PBEsol predicts that the (100) Rh$_{4}$SbZn$_{3}$ surface (space group I4/mmm) (t$_{film}$ = 10.8 Å) has a calculated band gap of 0.00 eV.
r²SCAN predicts that a sheet of Sn2SeTe (+1.2% biaxial strain in its plane) has a calculated band gap of 0.86 eV.